DFT results

With r²SCAN, we obtain for Ca6 Mn1 N5 in #193 (temp. 300 K) a median free path ℓ of the phonons that carry heat of 25 nm, a median phonon group velocity (heat-carrying modes) of 3.7 km s⁻¹ and a median lifetime of heat-carrying phonons of 5.7 ps.
Calculations on Ba1 O4 Tm2 in #62 (temp. 600 K) with r²SCAN yield a median free path ℓ of the phonons that carry heat of 19 nm, a median phonon group velocity (heat-carrying modes) of 2.5 km s⁻¹ and a median lifetime of heat-carrying phonons of 6.8 ps.
Calculations on CuIn5S8 in C2 (at 600 K) with r²SCAN yield a median free path ℓ of the phonons that carry heat of 45 nm, a median phonon group velocity (heat-carrying modes) of 2.1 km s⁻¹ and a median lifetime of heat-carrying phonons of 19 ps.
Calculations on Ga2 Se2 Te2 Zn1 in #1 (temp. 300 K) with r²SCAN+rVV10 yield a median free path ℓ of the phonons that carry heat of 99 nm, a median phonon group velocity (heat-carrying modes) of 2.0 km s⁻¹ and a median lifetime of heat-carrying phonons of 46 ps.
With r²SCAN, we obtain for NaSr2AlP3 in C2/m (at 300 K) a median free path ℓ of the phonons that carry heat of 30 nm, a median phonon group velocity (heat-carrying modes) of 2.8 km s⁻¹ and a median lifetime of heat-carrying phonons of 11 ps.
With r²SCAN, we obtain for O4 Sc1 Y1 in #8 (temp. 300 K) a median free path ℓ of the phonons that carry heat of 35 nm, a median phonon group velocity (heat-carrying modes) of 3.9 km s⁻¹ and a median lifetime of heat-carrying phonons of 7.9 ps.
With r²SCAN+U, we obtain for O4 Ta1 Ti1 in #109 (temp. 600 K) a median free path ℓ of the phonons that carry heat of 21 nm, a median phonon group velocity (heat-carrying modes) of 3.0 km s⁻¹ and a median lifetime of heat-carrying phonons of 5.7 ps.
Calculations on F6 Mg2 Ni1 in #136 (temp. 600 K) with r²SCAN+U yield a median free path ℓ of the phonons that carry heat of 9.5 nm, a median phonon group velocity (heat-carrying modes) of 3.4 km s⁻¹ and a median lifetime of heat-carrying phonons of 2.5 ps.
Calculations on O4 Ti1 V1 in #8 (temp. 300 K) with r²SCAN+U yield a median free path ℓ of the phonons that carry heat of 31 nm, a median phonon group velocity (heat-carrying modes) of 3.9 km s⁻¹ and a median lifetime of heat-carrying phonons of 6.6 ps.
Calculations on beta-tantalum oxynitride (temp. 300 K) with r²SCAN yield a median free path ℓ of the phonons that carry heat of 70 nm, a median phonon group velocity (heat-carrying modes) of 3.2 km s⁻¹ and a median lifetime of heat-carrying phonons of 19 ps.
With r²SCAN+rVV10, we obtain for Ga4 Ge1 Sb2 Te1 in #121 (temp. 300 K) a median free path ℓ of the phonons that carry heat of 130 nm, a median phonon group velocity (heat-carrying modes) of 2.0 km s⁻¹ and a median lifetime of heat-carrying phonons of 46 ps.
With r²SCAN, we obtain for Ba1 Ca1 O2 in #62 (temp. 600 K) a median free path ℓ of the phonons that carry heat of 9.1 nm, a median phonon group velocity (heat-carrying modes) of 2.5 km s⁻¹ and a median lifetime of heat-carrying phonons of 3.3 ps.
With r²SCAN, we obtain for NdBO3 (neodymium orthoborate) in #2 (temp. 600 K) a median free path ℓ of the phonons that carry heat of 5.3 nm, a median phonon group velocity (heat-carrying modes) of 2.8 km s⁻¹ and a median lifetime of heat-carrying phonons of 1.6 ps.
With r²SCAN+U, we obtain for MnTiO3 (manganese titanate) in #161 (temp. 300 K) a median free path ℓ of the phonons that carry heat of 39 nm, a median phonon group velocity (heat-carrying modes) of 3.9 km s⁻¹ and a median lifetime of heat-carrying phonons of 7.8 ps.
With r²SCAN+U, we obtain for Ba5Sm8Mn4O21 in I4/m (at 600 K) a median free path ℓ of the phonons that carry heat of 11 nm, a median phonon group velocity (heat-carrying modes) of 2.5 km s⁻¹ and a median lifetime of heat-carrying phonons of 4.0 ps.
Calculations on C54 RuAl2 (temp. 300 K) with r²SCAN yield a median free path ℓ of the phonons that carry heat of 40 nm, a median phonon group velocity (heat-carrying modes) of 3.8 km s⁻¹ and a median lifetime of heat-carrying phonons of 9.3 ps.